Computed values

Within r²SCAN, AuCu3-type YIn3 is found to have a g(EF) of 0.49 per eV per atom.

Within r2SCAN+rVV10, LaTeCl (P4/nmm) (at 600 K) is found to have a lattice thermal conductivity κL of an individual 100 nm crystallite along the a axis of 2.0 W/m-K, an intragranular κ_lat along the b axis (grain size 100 nm) of 2.0 W/m-K and a grain-interior phonon thermal conductivity parallel to c at 100 nm grain size of 1.4 W/m-K.

Within r2SCAN with HSE06 band edges, the crystalline NbTiC2–a-HfSiO4 interface (remark: a learned potential made the glass; doubtful) is found to have a φBp of 4.349 eV.

Within MVS, In3Al2GaN5As (Cm) (-1.5% uniaxial strain along [010]) is found to have an average DOS within approximately ±0.4 eV of the Fermi level of 0.072 states/eV per atom.

Within r²SCAN, YMoGe3 (P6_3/mmc) is found to have an ε2^inter(0.5 eV) of 34, an ε2^inter(0.75 eV) of 37, an ε2^inter(1 eV) of 26, an ε2^inter(1.25 eV) of 24, an ε2^inter(1.5 eV) of 21 and an ε2^inter(2 eV) of 18.

Hf-site Si neighboring a Hf-site vacancy in monoclinic hafnium oxide was studied in r²SCAN (remark: the host may rearrange around Si_Hf–v_Hf(0); Si_Hf–v_Hf can rearrange into a lower defect; the host may rearrange around v_Hf(0)), where its Eb for (Si_Hf–V_Hf) (q = 0) from Si_Hf (q = 0) + V_Hf (q = 0) (isolated defects minus complex) equals 1.00 eV.

Within r2SCAN and r2SCAN+rVV10, AgCu3In4Te8 (P1) is found to have an εs of 14.

Within r²SCAN, the (111) surface of Cd2SiO4 (Fddd) (ending in Cd over O) is found to have an offset of occupied surface levels above the VB edge of 0.28 eV and a direction-averaged surface stress (tensile positive) of 0.4 N/m.